First-principles data

PBEsol gives rhombohedral ScInO₃ (R3̄) a volume of the unit cell (hexagonal axes) of 362.4 Å³, a number of formula units Z of 6 and a volume per atom of 12.08 Å³.

PBEsol predicts that tetragonal Ti₂Co₄GaAl (P4/mmm) has a cell volume V of 95.55 Å³, a number of formula units Z of 1 and a volume per atom of 11.94 Å³.

r2SCAN predicts that rhombohedral Ag₂Cu₄Al (R3m) has a volume of the unit cell (hexagonal axes) of 290.1 Å³, a number of atoms in the cell of 21 and a volume per atom of 13.81 Å³.

r2SCAN predicts that cubic U₄PdGa₁₂ (Im3̄m) has a unit cell volume of 639.5 Å³ and a number of formula units Z of 2.

r2SCAN gives tetragonal LaAsTe (P4/nmm) a cell volume of 171.9 Å³, a number of formula units Z of 2 and a volume per atom of 28.65 Å³.

PBEsol gives orthorhombic Th₄N₂Bi₂SO (C222) a volume of the conventional unit cell of 453.8 Å³ and a number of atoms in the cell of 20.

vdW-DF3-opt1 gives rhombohedral CsCl₃ (R3̄m) a cell volume V (hexagonal axes, 12 atoms) of 357.7 Å³.

HSE06 predicts that orthorhombic Au₃Ag₂BiIn₂ (Fmmm) has a unit-cell volume of 1315 Å³ and a number of atoms in the cell of 64.

LDA gives GaCBr (P-3m1) a volume of the unit cell of 97.50 Å³, a number of formula units Z of 2 and a volume per atom of 16.25 Å³.

r2SCAN+D3(BJ) gives CuSe2NbO7 (Cmcm) a unit cell volume (Z = 4) of 578.5 Å³ and a volume per atom of 13.15 Å³.

r2SCAN gives cubic Cr₆GaP (Pm3̄) a unit cell volume (Z = 1) of 90.53 Å³.

r2SCAN gives orthorhombic SrCu₂SiTe₄ (I222) a unit cell volume of 474.6 Å³, a number of atoms in the cell of 16 and a volume per atom of 29.66 Å³.

r2SCAN gives rhombohedral Mg₄ZnSn (R3̄m) a unit cell volume (hexagonal axes) of 432.4 Å³, a number of atoms in the cell of 18 and a volume per atom of 24.02 Å³.

PBEsol predicts that CsCaSbCl6 (P312) has a volume of the unit cell (9 atoms) of 319.4 Å³.

MACE-MPA-0 (machine-learned potential) predicts that Mo3W3Ir4Ni2 (Imm2) has a unit cell volume of 346.3 Å³, a number of atoms in the cell of 24 and a volume per atom of 14.43 Å³.

PET-OMat-S+D3(BJ) (machine-learned potential) predicts that LuAlBr2Cl4 (P1) has a unit cell volume (8 atoms) of 214.5 Å³.